DFT results

- vanadium tungsten selenide (V₂WSe₆) [C2/m, #12]: r2SCAN+rVV10 Fermi-level density of states g(EF) in the presence of SOC 0.26 per eV per atom
- barium indium germanide (Ba₂InGe) [P2₁/m, #11]: r2SCAN 4s-projected electron count per Ge site in the occupied bands 1.6, centroid of the occupied Ge 4s PDOS (E_VBM = 0) -7.57 eV, 4p-projected electron count per Ge site in the occupied bands 3.7, centroid of the occupied Ge 4p PDOS (E_VBM = 0) -1.32 eV
- HfNb2Al [P4/mmm]: PBEsol minimum optical phonon frequency ω_min at the Γ point (imaginary modes negative) 127.6 1/cm
- MgPt₂Sn intermetallic [I4/mmm, #139]: PBEsol minimum optical phonon frequency ω_min at the Γ point (imaginary modes negative) 68.13 1/cm
- α-WP₂: r2SCAN+SOC near-Fermi-level density of states (DOS, window half-width ≈ 0.4 eV) 0.295 states/eV per atom
- Ca₃ZrPd₄ intermetallic [P4/mmm, #123]: r2SCAN (remark: metallic, and in good metals electrons carry most of the heat) Pugh ratio (K/G) 2.57, longitudinal wave velocity 4.18 km/s, shear wave velocity 2.12 km/s, average elastic wave velocity vm 2.37 km/s, Debye temperature 256 K, lower limit of lattice thermal conductivity 0.61 W/m-K
- Ba₂Pd₂Ga intermetallic [C2/c, #15]: r2SCAN electronic DOS at the Fermi energy 0.28 per eV per atom
- copper silicide (Cu₄Si) [I4/m, #87]: PET-OMat-S (machine-learned potential) (remark: without LO-TO splitting) maximum zone-center phonon frequency (no LO-TO splitting) 256 1/cm